1. RuZn3 [I4/mmm]: r2SCAN maximum integrated spin magnetization within an atomic sphere 0.72 μB
2. MnNi7As2 [I4/mmm]: r2SCAN maximum integrated spin magnetization within an atomic sphere 3.68 μB
3. Sc3Co4As4 [Immm]: r2SCAN maximum integrated spin magnetization within an atomic sphere 0.78 μB, energy by which the best altermagnetic configuration is favored over the best non-altermagnetic one -1.9 meV per magnetic atom
4. rhombohedral Ra4CaMn2MoO12 [R3m]: r2SCAN+U maximum integrated spin magnetization within an atomic sphere 2.55 μB
5. hexagonal Zr2Co3Sn [P6_3/mmc]: r2SCAN maximum integrated spin magnetization within an atomic sphere 1.78 μB, energy by which the best altermagnetic configuration is favored over the best non-altermagnetic one -114 meV per magnetic atom
6. tetragonal MgMnRh2 [P4/mmm]: r2SCAN maximum integrated spin magnetization within an atomic sphere 3.79 μB
7. CuMnP2S6 [C2]: r2SCAN+rVV10 maximum integrated spin magnetization within an atomic sphere 4.17 μB
8. monoclinic MgZnNi4O8 [C2/m]: r2SCAN+U maximum integrated spin magnetization within an atomic sphere 1.70 μB
9. tetragonal CoRhIr2 [I-4m2]: r2SCAN maximum integrated spin magnetization within an atomic sphere 2.06 μB
10. monoclinic MnCuAu6 [C2/m]: r2SCAN maximum integrated spin magnetization within an atomic sphere 4.32 μB
11. monoclinic AgFe2F8 [C2/m]: r2SCAN+U maximum integrated spin magnetization within an atomic sphere 4.03 μB
12. orthorhombic KCeMnTe3 [Cmcm]: r2SCAN+rVV10 maximum integrated spin magnetization within an atomic sphere 4.28 μB, energy by which the best altermagnetic configuration is favored over the best non-altermagnetic one -9.0 meV per magnetic atom
13. monoclinic Na2Cu2B12O21 [C2/c]: r2SCAN+U maximum integrated spin magnetization within an atomic sphere 0.74 μB, energy by which the best altermagnetic configuration is favored over the best non-altermagnetic one -11 meV per magnetic atom
14. monoclinic Y3RuSe [P2_1/m]: r2SCAN+rVV10 maximum integrated spin magnetization within an atomic sphere 0.13 μB
15. monoclinic Na3Hg2IrO6 [C2/m]: r2SCAN maximum integrated spin magnetization within an atomic sphere 0.84 μB
16. tetragonal EuCmV2O8 [I-4m2]: r2SCAN maximum integrated spin magnetization within an atomic sphere 6.40 μB